crystal  symmetry  theory  result
YAuSn  P63mc  SevenNet-0 (machine-learned potential)  cell volume 144.7 Å³; number of atoms in the cell 6; volume per atom 24.11 Å³
AlBNAs  P-6m2  PBE+D3(BJ)  cell volume (Z = 1) 59.66 Å³
rhombohedral RbKO  R-3m, rhombohedral  TPSS  cell volume (hexagonal axes, 18 atoms) 443.1 Å³; volume per atom 24.62 Å³
hexagonal YSc₂Al₆  P6/mmm, hexagonal  r²SCAN  cell volume 172.2 Å³; number of formula units Z 1; volume per atom 19.13 Å³
NaAl26B54  P6/mmm  r²SCAN  cell volume 686.9 Å³; number of formula units Z 1
rhombohedral LaAlO₃  -  HSE  cell volume (hexagonal axes) 324.8 Å³; number of formula units Z 6
monoclinic PtBr₂  C2/m, monoclinic  rev-vdW-DF2  cell volume 165.1 Å³; number of atoms in the cell 6
rhombohedral Li₆TeO₆  R-3, rhombohedral  GGA-PBE  cell volume (hexagonal axes, Z = 3) 415.0 Å³
rhombohedral Mg₃IrO₆  R-3, rhombohedral  r²SCAN  cell volume (hexagonal axes) 649.2 Å³; number of formula units Z 6
Mg3RhIn  Cmcm  r²SCAN  cell volume (Z = 4) 389.8 Å³; volume per atom 19.49 Å³
matlockite-type BaFI  P4/nmm, tetragonal  GGA-PBE  cell volume (Z = 2) 182.2 Å³; volume per atom 30.37 Å³
gamma-CuTi-type TiAg  -  MACE-MPA-0 (machine-learned potential)  cell volume 69.04 Å³; number of formula units Z 2; volume per atom 17.26 Å³